Calculated properties

magnesium zinc oxide MgZnO2 (Fd-3m) by r²SCAN → unit-cell volume 608.6 Å³, number of formula units Z 16